| formula | space group | method | remark | total magnetic moment [μB per formula unit] |
|---|---|---|---|---|
| GaNbSc2C2 | P63/mmc | r2SCAN meta-GGA | - | 0.00 |
| BiAgCa2S4 | Cmmm | r2SCAN meta-GGA | - | 0.00 |
| RbPbVO4 | P21/m | r2SCAN meta-GGA | - | 0.00 |
| wurtzite-kesterite ZnCu2GeS4 | - | r2SCAN+rVV10 | - | 0.00 |
| BiIrBa2O6 | P-1 | GGA-PBEsol | other calculations of this phase find no net moment | 1.99 |
| Ca2Li2Si5O13 | P-1 | r2SCAN meta-GGA | - | 0.00 |
| TaCs2Br5Cl | I4mm | r2SCAN+rVV10 | - | 0.00 |
| Ni2(OH)3Cl | R-3m | r2SCAN+U | - | 4.00 |
| MoMgSc | P4/nmm | r2SCAN meta-GGA | - | 0.00 |
| Rh4La2SrGe3 | P-4m2 | r2SCAN meta-GGA | - | 0.00 |
| InNi2CoN | P4/mmm | r2SCAN meta-GGA | - | 1.3 |
| Fe3PbSb2 | P-6m2 | AM05 | another spin order may be lower | 7.60 |
| MoW5 | Cmmm | r2SCAN meta-GGA | - | 0.00 |
| Cs2KCoF5 | P4/mbm | PBE+U | another spin order may be lower | 3.00 |
| Zr3Ge | P42/n | r2SCAN meta-GGA | - | 0.00 |
| CrBaSi2O6 | P4/mmm | r2SCAN+U | - | 0.00 |
| CrZr10Sb4As | I422 | r2SCAN meta-GGA | - | 0.00 |
| Mg2ZrO3 | P-4m2 | r2SCAN meta-GGA | - | 0.00 |
| C12H28Cl2CuN4O2 | P-1 | r2SCAN+rVV10 | - | 0.00 |
| CuBaO2 | Pnma | GGA-PBEsol | - | 0.00 |
| P3N3Br8 | P1 | r2SCAN+D4 | - | 0.00 |
| AlCu5O4 | P4/mmm | r2SCAN meta-GGA | - | 0.00 |
| NaBi2SbO6 | Pa-3 | r2SCAN+U | - | 0.00 |
| MnPb2BaCl8 | P2/m | r2SCAN+U+rVV10 | - | 0.00 |
| CuY2S2Te2O14 | P-1 | optPBE-vdW | other calculations of this phase find no net moment | 1.00 |
| Cs8MnGa7O20H4 | P1 | r2SCAN+rVV10 | - | 0.00 |
| Cs2KCoF6 | Fm-3m | MN15-L | - | 0.00 |
| Pt3NdSi2 | Imma | GGA-PBEsol | 4f moments left out | 0.00 |
| CdCuCs2Br6 | I4/mmm | r2SCAN+U+rVV10 | - | 0.00 |
| LaSn5 | Immm | r2SCAN+rVV10 | - | 0.00 |
| RhCo3Zr4 | Pm | r2SCAN meta-GGA | - | 0.14 |
| Ga2PtBa3 | C2/c | r2SCAN meta-GGA | - | 0.00 |